CuAlS2(101)/CuGaS2(101) heterostructure, lattice match 2 | HSE06 (remark: not checked against measurements) | valence offset (film less substrate): -0.24 eV | conduction offset (film less substrate): 0.70 eV
rhombohedral V2CSb (space group R-3m) | r2SCAN | formation energy: -0.38 eV/atom
KU(BO3)2 (space group R-3) | r²SCAN+U | sizes of spin moments (with spin-orbit coupling, U): 0.84 μB | net spin moment (with spin-orbit coupling): 0.93 μB per formula unit
crystalline Rh–a-HfSiO4 interface, with 4.5 interfacial O atoms per nm² | r²SCAN with HSE06 band edges (remark: a learned potential made the glass; doubtful) | hole barrier: 3.11 eV
α-gallium nitride, complex of substitutional Mg on the Ga site and substitutional Sc on the Ga site | HSE06 (remark: shallow levels aren't counted) | highest stable charge: 0 e | lowest stable charge: -1 e
tetragonal YFe2Ge2 (space group I4/mmm) | r2SCAN | field gradient Vzz (Y): -1.22 ×10²¹ V/m² | field gradient's asymmetry (Y): 0.00 | field gradient Vzz (Fe): -0.30 ×10²¹ V/m² | field gradient's asymmetry (Fe): 0.00 | field gradient Vzz (Ge): 6.58 ×10²¹ V/m² | field gradient's asymmetry (Ge): 0.00
tetragonal Ba2SrMgO (space group P4/mmm) | r²SCAN+rVV10 | states at the Fermi level per eV per atom of its element (Ba 5d): 0.68 | states at the Fermi level per eV per atom of its element (Sr 4d): 0.33 | states at the Fermi level per eV per atom of its element (O 2p): 0.016
YbPdIn2 (space group Cmcm) | r2SCAN | plasma frequency: 4.12 eV | rms Fermi velocity: 4.59 ×10⁵ m/s | resistivity times mean free path: 14.3 ×10⁻¹⁶ Ω m² | lowest plasma frequency: 3.87 eV | highest plasma frequency: 4.42 eV | resistivity times mean free path along best axis: 12.8 ×10⁻¹⁶ Ω m²
rhombohedral Sc3Hf2N4 (space group R-3m), -0.5% uniaxial strain along [0001] | r²SCAN+D3(BJ)-ATM | volume: 12.8 Å³/atom
monoclinic Sc3In3Ga2N8 (space group P2/m) | rev-vdW-DF2 (remark: doubtful) | hole mass (harmonic mean over directions): 0.481 m_e
MgCrIr2 (space group P4/mmm) | r2SCAN | states at the Fermi level: 0.26 per eV per atom
rhombohedral Ta3Sb(PO4)6 (space group R3), electrons | r²SCAN + spin-orbit coupling (remark: The electrons are so heavy that they may hop rather than move in bands, which the calculation assumes) | Seebeck coefficient at 600 K (doping 1e+18 per cm³): -756 μV/K | Seebeck coefficient at 600 K (doping 1e+19 per cm³): -557 μV/K | Seebeck coefficient at 600 K (doping 1e+20 per cm³): -358 μV/K | Seebeck coefficient at 600 K (doping 1e+21 per cm³): -155 μV/K